Calculated properties

compound & symmetry & system & functional & remark & result \\
\hline
beta-MoB & - & +1.6% biaxial strain in the (001) plane, other dimensions held & revTPSS & - & density of states within about 0.2 eV of the Fermi energy 0.487 states/eV per atom; mean Fermi velocity ⟨v$_F$⟩ 5.563 10⁵ m/s \\
HfTaS2Se2 & Cm & - & rVV10 & - & density of states within about 0.4 eV of the Fermi energy 0.398 states/eV per atom \\
TlGa2Cl8 & C2/m & - & r2SCAN+rVV10 & - & hull distance 53 meV atom⁻¹; cohesive energy E$_c$ 2.97 eV per atom; density 3.39 g cm⁻³; SOC-corrected formation energy -1.233 eV per atom \\
FeCdGa5 & Ama2 & - & DFT-PBEsol & - & lattice parameter along the a axis 8.676 Å; lattice parameter b 6.685 Å; unit cell dimension c 7.640 Å; density 7.748 g cm⁻³; average distance from each atom to its closest neighbor 2.517 Å \\
NaCdPS$_4$ & I$\bar{4}$ & - & DFT-HSE06 & - & calculated E$_g$ 4.01 eV \\
Cs$_2$Ac$_2$PuO$_6$ & C2/m & - & r2SCAN+U & - & hull distance 48 meV atom⁻¹; density 6.82 g cm⁻³ \\
ZrNbFe$_2$Ir$_2$Ga$_2$ & P$\bar{4}$m2 & - & DFT-PBEsol & - & V/N 14.3 Å^3/atom \\
YHf$_2$F$_{11}$ & Ibam & - & DFT-r2SCAN & - & vibrational free energy at 50 K 51 meV atom⁻¹; vibrational free energy at 100 K 49 meV atom⁻¹; vibrational free energy at 200 K 37 meV atom⁻¹; vibrational free energy at 298 K 15 meV atom⁻¹; vibrational free energy at 600 K -89 meV atom⁻¹; vibrational free energy at 1000 K -284 meV atom⁻¹ \\
LaYInAl & P4mm & - & DFT-r2SCAN & - & real part of the dielectric function at 633 nm -4.9; optical dielectric constant (imaginary part, 633 nm) 27 \\
boron yttrium zirconium silicon oxide glass (B$_{0.3}$Y$_{0.26}$Zr$_{0.24}$Si$_{0.2}$O$_{1.72}$) & - & - & r2SCAN+rVV10 & a learned potential made the glass & v$_L$ 5.53 km s⁻¹; transverse speed of sound 3.00 km s⁻¹ \\
ScFeAl$_2$ & Cmcm & spins alternating (100) planes & DFT-r2SCAN & - & density of states within about 0.4 eV of the Fermi energy 0.625 states/eV per atom; largest local spin magnetic moment μ$_{spin}$ 1.830 Bohr magnetons \\
Sr$_3$ZnGa$_2$ & Cmmm & - & DFT-r2SCAN & - & interband imaginary permittivity ε″ at 3 eV 4.8; interband imaginary permittivity ε″ at 5 eV 4.1 \\
CePdP & P6$_3$/mmc & - & DFT-r2SCAN & - & reflectance (λ = 450 nm) 40 %; reflectance (λ = 550 nm) 48 %; reflectance (λ = 633 nm) 49 %; reflectance (λ = 650 nm) 50 % \\
CaScHf$_2$N$_4$ & Imma & - & DFT-HSE06 & - & calculated E$_g$ 0.00 eV \\
SrYF$_5$ & C2/c & yttrium vacancy defect ($\mathrm{Vac_{Y}}$), in the growth that favours it most & r2SCAN with HSE06 band edges & - & formation energy with the Fermi level at midgap -2.02 eV \\
KFeCl$_3$ & C2/m & - & r2SCAN+U+rVV10 shifted to the HSE06 gap & - & energy at which direct absorption first reaches 1 per micrometre 3.90 eV; calculated absorption threshold measured from the band-gap energy 0.06 eV; energy at which direct absorption first reaches 10 per micrometre 5.45 eV; optical absorption coefficient for vertical transitions at a wavelength of 589 nm 0.00 per μm; photovoltaic efficiency limit of a 0.5 μm film from direct optical transitions 0.1 % \\